Calculated properties

Ni4GaAlSn2 [Pmmm, orthorhombic]
functional: MACE-MPA-0 (machine-learned potential)
cell volume: 113.2 Å³
number of formula units Z: 1

V5CuOs4 [P4/mmm, tetragonal]
functional: PET-OMat-S (machine-learned potential)
cell volume (10 atoms): 136.2 Å³

CaO [P6_3/mmc, hexagonal]
functional: PET-MAD-S 1.6 (machine-learned potential)
cell volume (4 atoms): 55.09 Å³

Ga2TiO4Se [P2_1/c, monoclinic]
functional: r²SCAN+U+rVV10
cell volume (Z = 8): 854.4 Å³
volume per atom: 13.35 Å³